Calculated properties

- Fe7Pd9 (I4/mmm), -0.5% biaxial strain in the (110) plane: r²SCAN (remark: not the ground state) density of states within about 0.4 eV of the Fermi energy 0.943 states/eV per atom, spin polarization P close to the Fermi level -17.81 %, largest local spin magnetic moment μ_spin 3.426 μ_B, E_strained − E_unstrained 0.560 meV per atom, mean biaxial stress (tension positive) -1.243 GPa
- Y₂CoAuAl₄ (Amm2): r²SCAN DOS(E_F) (with SOC) 0.40 per eV per atom
- tetragonal LaOBr(001)/orthorhombic RuP₂(101) heterojunction: r2SCAN+rVV10 with HSE06 band edges barrier height for holes going from LaOBr to RuP₂ -2.37 eV, barrier height for electrons going from RuP₂ to LaOBr 1.60 eV
- Pd₂Al (Pnma), manganese substitutional on aluminum, 1 in 8: v2-sregTM density of states within about 0.4 eV of the Fermi energy 0.367 states/eV per atom, spin polarization P close to the Fermi level 0.43 %, net magnetic moment of the simulation cell (spin only) 4.375 μ_B, largest local spin magnetic moment μ_spin 3.903 μ_B